Computed values

Task: estimate the r²SCAN result for AlBN2 [R3m] (at 6 GPa).
Answer: lowest zone-centre optic mode frequency (negative when imaginary) 317.1 1/cm, directionally averaged lattice thermal conductivity κL at room temperature 36.24 W/m·K, κ_lat ⊥ c at room temperature 30.91 W/m·K and isotropic average of the lattice thermal conductivity tensor at room temperature in the absence of isotopic disorder 36.74 W/m·K

Task: estimate the r²SCAN result for CuCoZr2Ge2 [P3m1].
Answer: reflectivity (450 nm) 49 %, reflectivity (550 nm) 53 %, reflectivity (633 nm) 53 % and reflectivity (650 nm) 53 %

Task: estimate the r²SCAN result for K4Ti2(PO4)F9 [P21/c].
Answer: electron DOS mass mde 14 m₀, effective density of states in the conduction band at room temperature 1.3e+21 cm^-3, energy separation between the two lowest conduction bands 0.00 eV, effective mass of a hole (m*h) 36 m₀, hole density-of-states effective mass 16 m₀ and effective density of states in the valence band at room temperature 1.6e+21 cm^-3

Task: estimate the r2SCAN+rVV10 result for Sn2In3AgSe8 [R3m].
Answer: calculated band gap including spin-orbit coupling 0.00 eV